DFT results

Q: What does r2SCAN+D4 give for Sr$_3$BPO$_3$ (#194)?
A: The unit cell volume is 302.8 Å³ and the number of formula units Z is 2.

Task: estimate the r2SCAN result for La$_2$Pd$_3$PtSn$_2$ (#156).
Answer: unit cell volume (Z = 1) 177.6 Å³

Q: What does optB88-vdW give for LiTaTe$_2$ (#194)?
A: The unit cell volume is 183.4 Å³ and the number of formula units Z is 2.

Task: estimate the r2SCAN result for BiAs$_3$Se$_6$ (#11).
Answer: unit cell volume (20 atoms) 537.9 Å³

Q: What does r2SCAN+rVV10 give for WZ aluminium arsenide?
A: The unit cell volume (4 atoms) is 90.92 Å³.

Task: estimate the HSE06 result for KRbS (P63/mmc).
Answer: unit cell volume (Z = 2) 189.9 Å³

Q: What does r2SCAN+U give for RbBiFe$_2$O$_5$ (#13)?
A: The unit cell volume is 275.6 Å³ and the number of atoms in the cell is 18.

Task: estimate the TPSS result for Sr$_2$Li$_2$SSeF$_2$ (#99).
Answer: unit cell volume (8 atoms) 147.7 Å³

Task: estimate the r2SCAN result for La$_2$Pt$_2$Bi (#127).
Answer: unit cell volume 255.2 Å³ and number of atoms in the cell 10

Q: What does r2SCAN+rVV10 give for MgHgO$_2$ (#166)?
A: The unit cell volume (hexagonal axes) is 157.6 Å³ and the number of formula units Z is 3.

Task: estimate the r2SCAN result for wurtzite gallium(III) antimonide.
Answer: unit cell volume 115.3 Å³ and number of formula units Z 2

Task: estimate the PBE result for tellurium(IV) oxide (#96).
Answer: unit cell volume 186.1 Å³ and number of atoms in the cell 12